ScNaS2 in R-3m, at 600 K by DFT (r2SCAN) => lattice component of thermal conductivity (κl) 2.9 W/(m·K), lattice contribution to thermal conductivity in the isotopically pure limit 2.9 W/(m·K), lattice thermal conductivity κL for 100 nm grains 2.6 W/(m·K), thermal diffusivity of the lattice 1.5 mm²/s, CV/V 2.01 MJ/(m³ K), heat-capacity-weighted relative anharmonic linewidth (% of phonon frequency) 3.5
IrLaO3 in Pnma, at 300 K by DFT (r2SCAN) => κL along a 7.5 W/(m·K), κL,b 6.0 W/(m·K), κL,c 6.5 W/(m·K)